First-principles data

r2SCAN shifted to the HSE06 gap gives cubic Zn4Be3Si3O12S [P-43n] an onset of direct absorption at 10 per μm of 6.44 eV, a direct absorption at 589 nm of 0.00 per μm and an efficiency of an ideal solar cell 0.5 μm thick by direct absorption of 0.0 %.
r2SCAN+SOC gives monoclinic C10H13ClN4O [Cc] a valence spin splitting of 0.00 meV and a conduction spin splitting of 0.00 meV.
r2SCAN predicts that La2ZnScSe5 [Cmc21] has a resistivity times mean free path along worst axis of 503 ×10⁻¹⁶ Ω m².
HSE06 gives F replacing O complexed with a Be vacancy (FO–VBe) in bromellite (BeO) a transition level above valence band (+2/+1) of 0.22 eV, a transition level below conduction band (+2/+1) of 9.36 eV, a transition level above valence band (+1/0) of 1.16 eV, a transition level below conduction band (+1/0) of 8.41 eV, a transition level above valence band (0/-1) of 1.78 eV and a transition level below conduction band (0/-1) of 7.79 eV.
PBEsol+D3 predicts that an atomically thin sheet of SnGeTe4 (remark: doubtful) has a density of states within about 0.2 eV of the Fermi level of 0.583 states/eV per atom.
r2SCAN predicts that hexagonal Zr5In3S [P63/mcm] has an energy of formation of -0.77 eV/atom.
SCAN gives rhombohedral InAlPSb [R3m] (-3.6% biaxial strain in the (0001) plane) a density of states within about 0.2 eV of the Fermi level of 0.140 states/eV per atom.
r2SCAN gives ReN in the tungsten carbide structure a net moment of 0.00 μB/atom.
r2SCAN+U gives rhombohedral CoGaO3 [R-3] a bulk over shear modulus of 2.04, a longitudinal sound speed of 8.01 km/s, a transverse sound speed of 4.36 km/s, a mean sound speed of 4.86 km/s, a Debye temperature of 694 K and a minimum lattice thermal conductivity of 2.1 W/(m K).
r2SCAN predicts that monoclinic Cs2Sr2PuO6 [C2/m] has an energy above hull of 27 meV/atom, a cohesive energy of 4.91 eV/atom, a density of 5.53 g/cm³ and a formation energy with spin-orbit coupling of -2.662 eV/atom.
r2SCAN gives monoclinic Ti2Mn4Al3C3 [C2/c] a resistivity times mean free path along worst axis of 64.2 ×10⁻¹⁶ Ω m².
r2SCAN predicts that RhPd3ZnIn3 [P4/nmm] has a density of 10.57 g/cm³, an energy above competing phases of 29 meV/atom, a cohesive energy of 3.84 eV/atom and a states at Fermi level of 0.32 per eV per atom.
HSE06+D3 gives Bi15O16Te2Cl15 [P4mm] an energy of formation of -1.26 eV/atom.
r2SCAN gives Sc4NiPd3 [P4/mmm] (remark: metallic, and in good metals electrons carry most of the heat) a bulk over shear modulus of 2.85, a longitudinal sound speed of 5.13 km/s, a transverse sound speed of 2.51 km/s, a mean sound speed of 2.82 km/s, a Debye temperature of 324 K and a minimum lattice thermal conductivity of 0.84 W/(m K).
r2SCAN gives cubic Ti3Zn [Pm-3m] a states at the Fermi level per eV per atom of its element (Ti 3d) of 1.06 and a states at the Fermi level per eV per atom of its element (Zn 3d) of 0.020.
r2SCAN+rVV10 predicts that monoclinic BiAlSe2 [C2/c] has a field gradient Vzz (Bi) of 62.3 ×10²¹ V/m², a field gradient's asymmetry (Bi) of 0.02, a quadrupole coupling size (Bi) of 636 MHz, a highest NQR line (Bi) of 106 MHz, a field gradient Vzz (Al) of -0.46 ×10²¹ V/m² and a field gradient's asymmetry (Al) of 0.74.